r2SCAN+D4 gives P₂BrCl₇ (P2₁, monoclinic) a density ρ of 2.31 g/cm3. DD-RSH-CAM with spin-orbit coupling gives tetragonal Pb₂CsCl₅ an offset of the lowest direct gap above the band gap calculated with DD-RSH-CAM of 0.20 eV. PET-MAD-S 1.6 (machine-learned potential) gives zinc-blende AlAs (F-43m, cubic) (-1% [001] uniaxial strain) a strain energy of 0.464 meV per atom and a uniaxial stress (+ tensile, − compressive) of -0.669 GPa. rev-vdW-DF2 gives PtI₂Br₂ (I4/mmm, tetragonal) an average volume per atom of 29.4 Å3/atom. DFT-PBEsol gives rock-salt CaSe (+2.4% (001) biaxial strain) a Hill-averaged shear modulus G_H of 31.84 GPa, a polycrystalline Young's modulus (Hill) of 76.98 GPa, a strain energy of 10.20 meV per atom, a mean biaxial stress (tension positive) of 2.736 GPa and a ν_VRH of 0.209. DFT-PBEsol predicts that TaSiC2 (P-4m2) has a c33 of 336.8 GPa, a c44 of 65.61 GPa, a ν_VRH of 0.338, a v_L (polycrystal) of 6.361 km/s, a polycrystalline transverse sound velocity of 3.150 km/s and a Debye temperature from elastic wave velocities of 458.5 K. hybrid DFT (HSE06) gives GaCaSiN₃ (Cc, monoclinic) an average volume per atom of 12.0 Å3/atom. PBEsol+DMFT at 600 K with a fixed double counting predicts that CoNi₂Se₄ (Fd-3m, cubic) (double counting: fixed, kelvin: 600) has a minimum of the magnetic-ion character at the VBM and at the CBM (DMFT, 0 if gapless or if the gap is set by a wide band) of 0.0 %. DFT (r2SCAN) predicts that U₂BN₂ (Cmcm, orthorhombic) has a heat of formation of -1.31 eV per atom. DFT (r2SCAN) predicts that RbNa2BaH5 (Amm2) has a magnetization M of 0.00 μB/atom. DFT-PBE gives CrLi₂O₄ (Fddd, orthorhombic) a density ρ of 2.14 g/cm3 and an atomisation energy per atom of 4.89 eV per atom. Experiment gives CrLi2O4 (phenacite structure, R-3) a density of 2.426 g/cm³. DFT-PBE predicts that VFe₂Si (Fm-3m, cubic) has a shear modulus of 104 GPa and an elastic modulus of 272 GPa. hybrid DFT (HSE06) gives TiPdBa₂O₆ (P3m1, trigonal) a magnetization M of 0.00 μB/atom. HSE06 with spin-orbit coupling predicts that TiHfPb₂O₆ (P4mm, tetragonal) has a HSE06 band gap including spin-orbit coupling of 3.20 eV, a HSE06 spin splitting at the valence band maximum of 2 meV, a HSE06 valence-band-edge Rashba constant of 0.10 eV Å, a HSE06 spin splitting at the conduction band minimum of 19 meV, an α_R (CBM, HSE06) of 0.42 eV Å and a uniaxial spin fraction at the CB edge (HSE06) of 50 %. hybrid DFT (HSE06) gives defect chalcopyrite Ga₂HgTe₄ a calculated band-gap energy of 1.53 eV. DFT (r2SCAN) predicts that InAuEr (P-62m, hexagonal) has a heat of formation of -0.86 eV per atom. PET-MAD-S 1.6 (machine-learned potential) gives an ultrathin sheet of Pb₃CaI₈ (strained +1.5% along both in-plane axes) a strain energy of 1.666 meV per atom and a mean normal membrane stress (tension positive) of 0.281 N/m. DFT-PBE predicts that HfGd₂O₄Te (P4/mmm, tetragonal) has a maximum atomic magnetic moment μ_max of 6.76 μ_B, a saturation magnetization of 0.00 T and an E(lowest non-FM order) − E(FM) of -6 meV per magnetic atom. DFT-PBE gives GaCuNd (Pnma, orthorhombic) a shear modulus of 28.9 GPa and an elastic modulus of 76 GPa. DFT (r2SCAN) predicts that CsCl-type RhIn (Pm-3m) has a density of states within about 0.2 eV of the Fermi energy of 0.509 states/eV per atom, a mean Fermi velocity ⟨v_F⟩ of 4.064 10⁵ m/s, an intraband plasma frequency ω_p (isotropic average) of 5.122 eV and a directionally averaged resistivity–mean free path product of 13.12 10⁻¹⁶ Ω m². r2SCAN+rVV10 predicts that CdHgBa₄P₄ (Cm, monoclinic) has a calculated band-gap energy of 0.73 eV. phonons alone in r2SCAN, at 300 K gives NbMoGe4 (P4/mmm) an electron λ_mfp (300 K, r2SCAN) of 10.4 nm. DFT-PBEsol gives Mo₄Nb₂WNi (P4/mmm, tetragonal) a density of states at the Fermi level of 1.231 states/eV per atom. DFT (r2SCAN) gives CaLaCuS3 (Pmmn) a density ρ of 4.25 g/cm3, an E_hull (compound itself excluded from the hull) of 57 meV per atom and an atomisation energy per atom of 5.02 eV per atom. DFT (r2SCAN) predicts that OsTcZr₂ (Fm-3m, cubic) has a density ρ of 11.15 g/cm3, an atomisation energy per atom of 6.99 eV per atom and a DOS(E_F) of 0.56 per eV per atom. an optimally tuned hybrid with spin-orbit coupling predicts that Cu2ZnSiS4 (Pmn21) has a calculated band-gap energy of 2.98 eV. As measured, Cu2ZnSiS4 (Pmn21) has a band gap of 3.25 eV (orthorhombic, wurtzite-derived). optB86b-vdW gives Ga₂Y (P6/mmm, hexagonal) (-2.25% biaxial (11-20) strain at constant perpendicular cell length) (remark: doubtful: the average over energy may be far from the value at the Fermi level itself, and can even change the other way) a density of states within about 0.2 eV of the Fermi energy of 0.412 states/eV per atom. DFT (r2SCAN) predicts that Sn₂Ba₃O₅S₂ (I4/mmm, tetragonal) has a heat of formation of -2.28 eV per atom. DFT (r2SCAN) gives HeCu4Al8 (Pm-3m) (no spin) a density ρ of 4.07 g/cm3, an atomisation energy per atom of 3.49 eV per atom and a DOS(E_F) of 0.261 per eV per atom. DFT (r2SCAN) predicts that Ir₃MgNp₂ (P6₃/mmc, hexagonal) has a maximum atomic magnetic moment μ_max of 3.38 μ_B, a saturation magnetization of 0.00 T, an absolute spin polarisation at the Fermi level of 0.0 % and an E(lowest non-FM order) − E(FM) of -20 meV per magnetic atom. DFT (r2SCAN) predicts that YGeAs (P3m1, trigonal) has a density ρ of 5.24 g/cm3, an E_hull (compound itself excluded from the hull) of 289 meV per atom, an atomisation energy per atom of 4.54 eV per atom and a DOS(E_F) of 0.11 per eV per atom. DFT-PBEsol gives zinc-blende GaP (F-43m, cubic) (+1% (001) biaxial strain) a v_L (polycrystal) of 6.062 km/s, a polycrystalline transverse sound velocity of 3.571 km/s and a Debye temperature from elastic wave velocities of 431.9 K. In the lab, unstrained GaP (F-43m) shows a longitudinal speed of sound of 6.3 km/s and a transverse speed of sound of 3.75 km/s. In the lab, unstrained GaP (sphalerite, F-43m) shows a Debye temperature of 446 K.